With r2SCAN, we obtain for Hf2CuGa3 [No. 8] a resistivity times mean free path along worst axis of 25.4 ×10⁻¹⁶ Ω m².
Calculations on a rhombohedral CdCN2 (11-20)/orthorhombic Cu2ZnSiS4 (010) junction with r2SCAN+rVV10 with HSE06 band edges yield a valence offset (film less substrate) of -0.57 eV and a conduction offset (film less substrate) of 0.33 eV.
With r2SCAN, we obtain for Zr2MnZn16 [R3m] a shear modulus of 67.0 GPa, a Young's modulus of 167 GPa, a Poisson ratio of 0.25, a density of 7.60 g/cm³, a hydrostatic bulk modulus of 109 GPa and a universal anisotropy index of 0.03.
Calculations on InCu2Bi [Pmmn] with r2SCAN yield a lowest optical phonon at the zone centre (negative if imaginary) of 39.16 cm⁻¹.
With r2SCAN, we obtain for Ta4Os2C [No. 227] an energy of formation of -0.47 eV/atom.
Calculations on SrV4O8 [No. 12] with HSE06 yield a calculated band gap of 1.75 eV.
With r2SCAN with HSE06 band edges, we obtain for the point defect V(F) in KHfS2F [No. 11] (remark: further charges may be stable) a transition level above valence band (+1/0) of 2.67 eV and a transition level below conduction band (+1/0) of 0.08 eV.
With r2SCAN, we obtain for Ca4Al6O12Te [I-43m] (at 300 K) a frequency below which heat is carried (90%) of 384 cm-1.
With r2SCAN, we obtain for Pd3HgH [Pm-3m] an energy of formation of -0.20 eV/atom.
Calculations on Ag3PS4 [Pmn21] with r2SCAN yield a strongest infrared line of 503 cm-1, a strongest infrared line's intensity of 706 km/mol, a total infrared intensity of 2196 km/mol and a highest polar longitudinal frequency of 539 cm-1.
With r2SCAN, we obtain for CaLa2Al9 [No. 166] a permittivity at 633 nm (ε1) of -12 and a permittivity at 633 nm (ε2) of 29.
With r2SCAN+rVV10, we obtain for Fm-3m Au(111) on I4/mmm Bi2O2Te(101), fit 3 a shortest distance across of 2.77 Å and an interface dipole of 1.67 eV.
With r2SCAN, we obtain for Ba2Sr5Mg [No. 55] a states at the Fermi level of 1.00 per eV per atom.
With r2SCAN, we obtain for the point defect Sc(Cr) (12-fold site) in Cr23C6 [No. 225] (1-in-23 replacement) a density of states within about 0.4 eV of the Fermi level of 0.802 states/eV per atom.
Calculations on KHgSbSe3 [No. 11] with r2SCAN+rVV10 yield a quadrupole coupling size (Sb) of 220 MHz and a highest NQR line (Sb) of 66.1 MHz.
With MN12-SX, we obtain for LiSeAsS [No. 8] ((100)-plane biaxial strain: +0.5%) a calculated band gap of 1.05 eV.
With r2SCAN, we obtain for Ca2Cu6P5 [No. 139] a states at the Fermi level of 0.17 per eV per atom.
With r2SCAN, we obtain for Sr5Zn [No. 12] a plasma frequency of 2.10 eV, a rms Fermi velocity of 3.10 ×10⁵ m/s, a resistivity times mean free path of 39.6 ×10⁻¹⁶ Ω m², a lowest plasma frequency of 1.80 eV, a highest plasma frequency of 2.24 eV and a resistivity times mean free path along best axis of 34.8 ×10⁻¹⁶ Ω m².
Calculations on huntite-type ErAl3(BO3)4 (600 K) with r2SCAN yield a median free path (heat carriers) of 7.6 nm, a median speed (heat carriers) of 3.1 km/s and a median lifetime (heat carriers) of 2.2 ps.
With r2SCAN, we obtain for Y3TiPt12 [No. 123] an energy of formation of -1.03 eV/atom.
With r2SCAN+rVV10, we obtain for KAgSe2 [C2/c] a hole mass (along b) of 0.31 m_e, a hole mass (at 17° from [101]) of 0.95 m_e and a hole mass (at 11° from [10−1]) of 1.4 m_e.
With r2SCAN, we obtain for Y2HfPt2 [No. 127] an energy of formation of -1.03 eV/atom.
Calculations on InPO4 [No. 62] with r2SCAN yield a field gradient Vzz (In) of -14.0 ×10²¹ V/m², a field gradient's asymmetry (In) of 0.97, a quadrupole coupling size (In) of 262 MHz, a highest NQR line (In) of 40.1 MHz, a field gradient Vzz (P) of 1.35 ×10²¹ V/m² and a field gradient's asymmetry (P) of 0.83.
Calculations on CsP5 [No. 26] with r2SCAN+rVV10 yield an energy of formation of -0.33 eV/atom.